Ba3ScRhO6 (R-3c) / DFT (r2SCAN) / Ba 5p orbital occupancy per atom 5.8 / DOS-weighted average of E − E_VBM over occupied Ba 5p states -11.78 eV / Sc 3d orbital occupancy per atom 1.2 / DOS-weighted average of E − E_VBM over occupied Sc 3d states -3.14 eV / Rh 4d orbital occupancy per atom 7.3 / DOS-weighted average of E − E_VBM over occupied Rh 4d states -2.24 eV
ScW3B4 (Pmm2) / DFT (r2SCAN) / Sc 3d orbital occupancy per atom 2.0 / normalized first moment of the occupied Sc 3d projected density of states about E_F -2.95 eV / W 5d orbital occupancy per atom 4.9 / normalized first moment of the occupied W 5d projected density of states about E_F -3.96 eV / B 2p orbital occupancy per atom 2.6 / normalized first moment of the occupied B 2p projected density of states about E_F -5.37 eV
TlMo3Se3 (P63/m) / r2SCAN+rVV10 / Tl 6s orbital occupancy per atom 1.9 / normalized first moment of the occupied Tl 6s projected density of states about E_F -5.78 eV / Tl 6p orbital occupancy per atom 1.0 / Mo 4d orbital occupancy per atom 5.2 / normalized first moment of the occupied Mo 4d projected density of states about E_F -3.19 eV / Se 4p orbital occupancy per atom 4.4
Pr2(C2O4)(HPO3)2·4H2O (P-1) / DFT (r2SCAN) / P 3p orbital occupancy per atom 1.4 / DOS-weighted average of E − E_VBM over occupied P 3p states -4.95 eV / O 2p orbital occupancy per atom 4.9 / DOS-weighted average of E − E_VBM over occupied O 2p states -2.72 eV
Nb6PdAu (Pm-3) / DFT (r2SCAN) / Nb 4d orbital occupancy per atom 4.2 / normalized first moment of the occupied Nb 4d projected density of states about E_F -2.11 eV / Pd 4d orbital occupancy per atom 9.0 / normalized first moment of the occupied Pd 4d projected density of states about E_F -4.03 eV / Au 5d orbital occupancy per atom 9.4 / normalized first moment of the occupied Au 5d projected density of states about E_F -5.79 eV
K2MgHfTe4 (P2/m) / r2SCAN+rVV10 / K 3p orbital occupancy per atom 6.0 / DOS-weighted average of E − E_VBM over occupied K 3p states -14.19 eV / Hf 5d orbital occupancy per atom 2.6 / Te 5s orbital occupancy per atom 1.8 / DOS-weighted average of E − E_VBM over occupied Te 5s states -10.52 eV / Te 5p orbital occupancy per atom 4.9
Mn3Ta2O8 (I41/a) / r2SCAN+U / Mn 3d orbital occupancy per atom 5.2 / DOS-weighted average of E − E_VBM over occupied Mn 3d states -2.50 eV / Ta 5d orbital occupancy per atom 2.3 / DOS-weighted average of E − E_VBM over occupied Ta 5d states -5.04 eV / O 2p orbital occupancy per atom 5.0 / DOS-weighted average of E − E_VBM over occupied O 2p states -3.70 eV
Sr3PdGe3 (C2/m) / DFT (r2SCAN) / Pd 4d orbital occupancy per atom 9.5 / normalized first moment of the occupied Pd 4d projected density of states about E_F -2.85 eV / Ge 4s orbital occupancy per atom 1.6 / normalized first moment of the occupied Ge 4s projected density of states about E_F -8.17 eV / Ge 4p orbital occupancy per atom 3.5 / normalized first moment of the occupied Ge 4p projected density of states about E_F -1.98 eV
Cs3Co(NO2)6 (Fm-3) / r2SCAN+U / O 2p orbital occupancy per atom 4.5 / DOS-weighted average of E − E_VBM over occupied O 2p states -3.48 eV
SnBiSb2 (R-3m) / r2SCAN+rVV10 / Sn 5s orbital occupancy per atom 1.6 / normalized first moment of the occupied Sn 5s projected density of states about E_F -6.99 eV / Sn 5p orbital occupancy per atom 2.3 / normalized first moment of the occupied Sn 5p projected density of states about E_F -3.56 eV / Bi 6s orbital occupancy per atom 1.9 / normalized first moment of the occupied Bi 6s projected density of states about E_F -10.94 eV
Ir(SH)Se (P3m1) / r2SCAN+rVV10 / Ir 5d orbital occupancy per atom 7.7 / DOS-weighted average of E − E_VBM over occupied Ir 5d states -2.57 eV / H 1s orbital occupancy per atom 0.6 / DOS-weighted average of E − E_VBM over occupied H 1s states -6.33 eV / Se 4p orbital occupancy per atom 4.4 / DOS-weighted average of E − E_VBM over occupied Se 4p states -2.95 eV
LiCuPu2O2Se2 (P-4m2) / DFT (r2SCAN) / O 2p orbital occupancy per atom 4.7 / DOS-weighted average of E − E_VBM over occupied O 2p states -4.96 eV / Se 4p orbital occupancy per atom 4.8 / DOS-weighted average of E − E_VBM over occupied Se 4p states -3.97 eV
MgPu2Cl6 (C2/m) / r2SCAN+rVV10 / Pu 6d orbital occupancy per atom 1.5 / DOS-weighted average of E − E_VBM over occupied Pu 6d states -4.37 eV / Pu 5f orbital occupancy per atom 5.5 / DOS-weighted average of E − E_VBM over occupied Pu 5f states -0.90 eV / Cl 3p orbital occupancy per atom 5.4 / DOS-weighted average of E − E_VBM over occupied Cl 3p states -5.28 eV
NiPdIrO6 (P-31c) / r2SCAN+U / O 2p orbital occupancy per atom 4.8 / DOS-weighted average of E − E_VBM over occupied O 2p states -3.70 eV
Pr2Ti2O5S2 (I4/mmm) / DFT (r2SCAN) / Pr 5d orbital occupancy per atom 1.6 / DOS-weighted average of E − E_VBM over occupied Pr 5d states -3.29 eV / Ti 3d orbital occupancy per atom 2.0 / DOS-weighted average of E − E_VBM over occupied Ti 3d states -4.51 eV / O 2p orbital occupancy per atom 4.9 / DOS-weighted average of E − E_VBM over occupied O 2p states -3.68 eV
WCr3 (P4/mmm) / DFT (r2SCAN) / W 5d orbital occupancy per atom 5.0 / normalized first moment of the occupied W 5d projected density of states about E_F -2.91 eV / Cr 3d orbital occupancy per atom 5.1 / normalized first moment of the occupied Cr 3d projected density of states about E_F -2.41 eV
K7O2I2Br (I4/mmm) / r2SCAN+rVV10 / Br 4p orbital occupancy per atom 5.7 / DOS-weighted average of E − E_VBM over occupied Br 4p states -4.20 eV
C16H16ClNO3S (P21) / r2SCAN+rVV10 / C 2p orbital occupancy per atom 2.7 / DOS-weighted average of E − E_VBM over occupied C 2p states -5.05 eV / H 1s orbital occupancy per atom 0.7 / DOS-weighted average of E − E_VBM over occupied H 1s states -5.36 eV / O 2p orbital occupancy per atom 4.4 / DOS-weighted average of E − E_VBM over occupied O 2p states -4.01 eV
RbMoO2(AsO4) (Fddd) / DFT (r2SCAN) / Rb 4p orbital occupancy per atom 6.0 / DOS-weighted average of E − E_VBM over occupied Rb 4p states -8.15 eV / Mo 4d orbital occupancy per atom 3.4 / DOS-weighted average of E − E_VBM over occupied Mo 4d states -3.77 eV / As 4s orbital occupancy per atom 0.5 / DOS-weighted average of E − E_VBM over occupied As 4s states -8.41 eV
ScIr3B3 (P63/m) / DFT (r2SCAN) / Sc 3d orbital occupancy per atom 1.9 / normalized first moment of the occupied Sc 3d projected density of states about E_F -3.58 eV / Ir 5d orbital occupancy per atom 7.9 / normalized first moment of the occupied Ir 5d projected density of states about E_F -3.65 eV / B 2p orbital occupancy per atom 2.5 / normalized first moment of the occupied B 2p projected density of states about E_F -5.04 eV
MgCu2Ga4 (C2/m) / DFT (r2SCAN) / Cu 3d orbital occupancy per atom 9.7 / normalized first moment of the occupied Cu 3d projected density of states about E_F -3.56 eV / Ga 4s orbital occupancy per atom 1.2 / normalized first moment of the occupied Ga 4s projected density of states about E_F -6.70 eV / Ga 4p orbital occupancy per atom 2.5 / normalized first moment of the occupied Ga 4p projected density of states about E_F -4.02 eV
Mn2Co2Ni2InGa (P-4m2) / DFT (r2SCAN) / In 5s orbital occupancy per atom 1.3 / normalized first moment of the occupied In 5s projected density of states about E_F -6.88 eV / In 5p orbital occupancy per atom 2.8 / normalized first moment of the occupied In 5p projected density of states about E_F -3.57 eV / Ga 4s orbital occupancy per atom 1.3 / normalized first moment of the occupied Ga 4s projected density of states about E_F -7.48 eV
LaAg2InF8 (P2/m) / DFT (r2SCAN) / Ag 4d orbital occupancy per atom 10 / DOS-weighted average of E − E_VBM over occupied Ag 4d states -0.54 eV / La 5d orbital occupancy per atom 0.9 / DOS-weighted average of E − E_VBM over occupied La 5d states -4.71 eV / La 4f orbital occupancy per atom 0.2 / DOS-weighted average of E − E_VBM over occupied La 4f states -3.84 eV
TlAgYCl5 (C2/c) / r2SCAN+rVV10 / Cl 3p orbital occupancy per atom 5.5 / DOS-weighted average of E − E_VBM over occupied Cl 3p states -2.30 eV
KTb2CuS4 (Cmcm) / DFT (r2SCAN) / K 3p orbital occupancy per atom 6.0 / DOS-weighted average of E − E_VBM over occupied K 3p states -13.57 eV / Tb 5d orbital occupancy per atom 1.9 / Cu 3d orbital occupancy per atom 9.7 / DOS-weighted average of E − E_VBM over occupied Cu 3d states -1.83 eV / S 3p orbital occupancy per atom 4.9
K2ZnSnO4 (I-4) / DFT (r2SCAN) / Sn 5p orbital occupancy per atom 1.0 / DOS-weighted average of E − E_VBM over occupied Sn 5p states -2.96 eV / O 2p orbital occupancy per atom 5.2 / DOS-weighted average of E − E_VBM over occupied O 2p states -1.83 eV
BaInNbO5 (C2/c) / DFT (r2SCAN) / Nb 4d orbital occupancy per atom 2.5 / DOS-weighted average of E − E_VBM over occupied Nb 4d states -3.32 eV / O 2p orbital occupancy per atom 5.0 / DOS-weighted average of E − E_VBM over occupied O 2p states -1.87 eV
Rh2AuIn2 (P4/mbm) / DFT (r2SCAN) / Rh 4d orbital occupancy per atom 8.5 / normalized first moment of the occupied Rh 4d projected density of states about E_F -2.20 eV / Au 5d orbital occupancy per atom 9.7 / normalized first moment of the occupied Au 5d projected density of states about E_F -4.07 eV / In 5s orbital occupancy per atom 1.1 / normalized first moment of the occupied In 5s projected density of states about E_F -6.25 eV
YIr3B4 (P63/m) / DFT (r2SCAN) / Y 4d orbital occupancy per atom 2.2 / normalized first moment of the occupied Y 4d projected density of states about E_F -4.49 eV / Ir 5d orbital occupancy per atom 7.8 / normalized first moment of the occupied Ir 5d projected density of states about E_F -4.04 eV / B 2p orbital occupancy per atom 2.4 / normalized first moment of the occupied B 2p projected density of states about E_F -5.11 eV
CoCr4Te8 (P-3m1) / DFT (r2SCAN) / Co 3d orbital occupancy per atom 7.9 / normalized first moment of the occupied Co 3d projected density of states about E_F -1.55 eV / Cr 3d orbital occupancy per atom 4.9 / normalized first moment of the occupied Cr 3d projected density of states about E_F -2.17 eV / Te 5s orbital occupancy per atom 1.8 / normalized first moment of the occupied Te 5s projected density of states about E_F -11.26 eV
MnTiO4 (Cccm) / r2SCAN+U / Mn 3d orbital occupancy per atom 4.8 / DOS-weighted average of E − E_VBM over occupied Mn 3d states -4.03 eV / Ti 3d orbital occupancy per atom 1.8 / DOS-weighted average of E − E_VBM over occupied Ti 3d states -3.70 eV / O 2p orbital occupancy per atom 4.9 / DOS-weighted average of E − E_VBM over occupied O 2p states -2.95 eV
Ti3Ga2Al (Cmmm) / DFT (r2SCAN) / Al 3p orbital occupancy per atom 2.3 / normalized first moment of the occupied Al 3p projected density of states about E_F -3.23 eV